First-principles data

Y₃Se₂ in P-3m1 by HSE06 → computed E_g 0.00 eV
Ti₂RuZn in P4/mmm by r2SCAN → shear modulus G 85.6 GPa, Young's modulus 220 GPa, Poisson's coefficient ν 0.28, D_calc 7.34 g/cc, modulus of hydrostatic compression 166 GPa, universal elastic anisotropy (A_U) 0.31
SrMgSn in P6₃mc by r2SCAN → resistivity–mean free path product along the worst axis 295 ×10⁻¹⁶ Ω m²
C₂₀H₂₂Br₂N₂O₂ in P-1 by r²SCAN+rVV10 shifted to the HSE06 gap → E_onset (direct absorption, α = 1/μm) 3.33 eV, computed energy difference ΔE (absorption onset minus band gap) 0.10 eV, E_onset (direct absorption, α = 10/μm) 3.73 eV, optical absorption coefficient for vertical transitions at a wavelength of 589 nm 0.00 per μm, ideal solar cell efficiency η (thickness L = 0.5 μm, direct absorption) 2.0 %
ZnSnAs₂(110) (I-42d)/AlGaAs₂(112) (P-4m2) [zincblende (110)] junction, coincidence cell 3 by r²SCAN+rVV10 with dielectric-dependent hybrid r²SCAN band edges (remark: not checked against measurements) → valence band lineup (ZnSnAs₂ measured from AlGaAs₂) 0.44 eV, conduction band lineup (ZnSnAs₂ measured from AlGaAs₂) -0.79 eV
Pd₃PtCu₆ in P2₁/m by r2SCAN → resistivity–mean free path product along the worst axis 15.9 ×10⁻¹⁶ Ω m²
Fe₃Al₂Ge in P6₃/mmc by r2SCAN → average partial charge on iron by Bader partitioning -0.54 e, average partial charge on aluminum by Bader partitioning 1.22 e, average partial charge on germanium by Bader partitioning -0.83 e
CaY2As2 in P4/mbm by r2SCAN → real part of the relative permittivity at 633 nm 9.1, imaginary dielectric function ε_2(633 nm) 11
Cu₂CdGeSe₂S₂ in C2, S vacancy, in the growth that favours it most by r²SCAN with HSE06 band edges (remark: further charges may be stable) → formation energy in the 0 charge state with the Fermi level at the valence band maximum 1.34 eV
Mg₂FeIrGe₂ in Ibam by r2SCAN → magnitude of the Fe spin magnetic moment with spin-orbit coupling 2.61 μB
film of Hf₂Si on 3C-SiC(110) by r2SCAN → interfacial energy γ 2.20 J m⁻²
ZrNb₂Si₂C₅ in P3m1 by SevenNet-0 (machine-learned potential) → atomic volume 13.1 A^3/atom